Calculated properties

## calcium hexafluoroplatinate (R$\bar{3}$)
HSE06 results
computed smallest direct gap: 4.86 eV

## Ni$_{3}$Mo (R$\bar{3}$m)
LDA+SOC results
DOS near E$_{F}$ (about ±0.2 eV): 1.613 states/eV per atom
largest local spin magnetic moment μ$_{spin}$: 0.361 μ_B
magnitude of the largest atomic orbital magnetic moment: 0.033 μ_B